First-principles data

r2SCAN predicts that the (001) surface of ZrTi3Cu2 [P4mm] (ending in Cu over Ti) has a work function Φ of 4.4 eV. r2SCAN+rVV10 with HSE06 band edges gives the point defect V_Te in tetradymite (Bi2Te2S) [R-3m, No. 166] (remark: further charges may be stable) a (2+/0) defect level above the top of the valence band of 0.58 eV and a (2+/0) defect level below the bottom of the conduction band of 0.20 eV. r2SCAN+U and HSE06 predicts that TiV2O6 [Cm, No. 8] has a second-order elastic constant C46 of -13.4 GPa. r2SCAN predicts that BaPt4Ag [F-43m, No. 216] has a D(E) averaged from about 0.2 eV below to about 0.2 eV above E_F of 0.501 states/eV per atom. dielectric-dependent PBE0 gives a-Al2Si2O7 on top of InGaAs2 (remark: a learned potential made the glass; this method failed its lab check) a computed insulator band gap of 8.555 eV. HSE06 predicts that Bi2W3O10(TeO3)2 [C2/c, No. 15] has an electronic contribution to the dielectric constant of 4.92, a refractive index of 2.22, a refractive index anisotropy (Δn) of 0.097, a reflectivity below the band gap of 0.143 and an electronic polarizability of 43.3 Å³ per formula unit. r2SCAN predicts that ZrRhPdAl [I-4m2, No. 119] has a L* value of 77, a colour parameter a* of -2, a CIE 1976 b* coordinate of 5 and a C*_ab of 5. HSE06 gives AgCuZnSiTe4 [I-4, No. 82] a computed minimum direct energy gap of 1.61 eV and a computed band gap with SOC of 1.40 eV. PET-OMat-S (machine-learned potential) gives ordered Mg0.25Zn0.75S0.25Te0.75 [Amm2, No. 38] a lowest q = 0 optical phonon frequency ν_opt (minus sign if imaginary) of 31.52 cm⁻¹. HSE06 predicts that Ba2LuRhO6 [Fm-3m, No. 225] has a computed minimum direct energy gap of 1.31 eV. r2SCAN predicts that ZrTa2N [P4/nmm, No. 129] has a width of the energy range where the principal components of Re ε differ in sign of 0.00 eV and a mean imaginary part of the interband dielectric function from 800 to 2500 nm of 43. r2SCAN+rVV10 gives Ba2YGaS5 [P-1] a zz component of the Y electric-field-gradient tensor in its principal axis system of 2.95 ×10²¹ V/m², an EFG asymmetry parameter η at the Y site of 0.57, a zz component of the Ga electric-field-gradient tensor in its principal axis system of 4.53 ×10²¹ V/m², an EFG asymmetry parameter η at the Ga site of 0.88, a modulus of the gallium nuclear quadrupole coupling e²Qq/h of 18.7 MHz and a highest Ga NQR frequency of 10.5 MHz. r2SCAN predicts that La3Sc2P4As [Immm, No. 71] has a ΔE_f of -1.6 eV/atom. r2SCAN with HSE06 band edges predicts that the point defect H_i in orthorhombic perovskite KCaF3 (at the chemical potential limit most favorable to the defect) has a midgap formation energy of 0.95 eV. TASK predicts that Li2O [P42/mnm, No. 136] (ε_biax = +2% in the (001) plane) has a computed direct gap E_g,dir of 5.457 eV. r2SCAN+rVV10 gives ordered GaAs0.8Sb0.2 [I-4, No. 82] a computed direct gap E_g,dir of 0.778 eV. r2SCAN+U gives Rb2CoAuO4 [Amm2] a VB1–VB2 splitting in the spin channel of the VBM of 0.01 eV. LDA gives PtCo2Ge4 [R-3m, No. 166] a D(E) averaged from about 0.2 eV below to about 0.2 eV above E_F of 0.488 states/eV per atom. r2SCAN predicts that the (001) surface of Ca2MgSi2O7 [P-421m] (ending in half a plane of Ca over 2 O, from the bulk band edges) has a CBM depth below vacuum of -1.1 eV. r2SCAN gives Sr2CuFeO3S [P4/nmm, No. 129] (at a temperature of 300 K) an intragranular κ_lat along the a axis (grain size 100 nm) of 2.6 W m-1 K-1, a b-axis lattice thermal conductivity of a single 100 nm grain of 2.6 W m-1 K-1 and a lattice thermal conductivity along the c axis within a single 100 nm grain of 0.89 W m-1 K-1. r2SCAN+rVV10 shifted to the HSE06 gap predicts that BaZrSe3 [Pnma, No. 62] has a computed excess of the optical onset over the energy gap of 0.08 eV, a photon energy at which the direct absorption coefficient reaches 10 μm⁻¹ of 1.79 eV, a direct absorption coefficient at 589 nm of 21 per μm and a photovoltaic efficiency limit of a 0.5 μm film from direct optical transitions of 30.9 %. r2SCAN gives Ce3Ni2Sn7 [Cmmm, No. 65] a ρλ along the worst axis of 60.2 ×10⁻¹⁶ Ω m² and a charge-current spin polarization P_j of -17 %. r2SCAN gives Sc5Mg2Ni2Au [P4/mbm, No. 127] an unscreened Drude plasma energy of 2.84 eV, a lowest principal unscreened plasma frequency of 2.32 eV, a lowest plasmon energy of 12.38 eV, a LSPR quality factor −ε′/ε″ (λ = 633 nm) of 0.30, a solar-weighted absorptance of an optically thick sample of 40 % and a light transmittance τ_v of a 10 nm layer of 33 %. OFR2 gives Pd21Pb2P6 [Fm-3m, No. 225] a net spin moment of 0.0 Bohr magnetons per atom.